{"compound": "Mn2GeSn", "space_group": "P4/mmm", "system": "on the lattice of Mn2GeAl", "method": "PBEsol+DMFT", "electronic heat capacity coefficient [mJ/(mol K²)]": 20.116}
{"compound": "Y3La5Se8", "space_group": "R-3m", "method": "r²SCAN+rVV10", "energy above hull (E_hull) [meV atom⁻¹]": 8, "atomisation energy per atom [eV per atom]": 5.67, "density of states at the Fermi energy [per eV per atom]": 0.53, "γ_band [mJ/(mol K²)]": 20.0, "ρ_calc [g cm⁻³]": 6.27}
{"compound": "Pd2Ni", "space_group": "Immm", "system": "double counting: fixed, bands: pbesol, kelvin: 600", "method": "PBEsol+DMFT at 600 K with a fixed double counting", "spectral weight on magnetic ions normalised to the total at the poorer edge of the DMFT energy gap, assigned 0 if there is no gap or a broad band sets it [%]": 0.00, "electronic heat capacity coefficient by DMFT [mJ/(mol K²)]": 33.9}
{"compound": "AgVS2O8", "space_group": "C2/m", "method": "r²SCAN+U", "CV,m at 50 K [J/(mol K)]": 47, "CV,m at 100 K [J/(mol K)]": 95, "CV,m at 200 K [J/(mol K)]": 156, "CV,m at 298 K [J/(mol K)]": 197, "CV,m at 600 K [J/(mol K)]": 258, "CV,m at 1000 K [J/(mol K)]": 282}